* 4H-SiC/amorphous Hf2Lu2O7 interface: r2SCAN with hybrid band edges (remark: a learned potential made the glass) ΔEv (4H-SiC relative to Hf2Lu2O7) 2.245 eV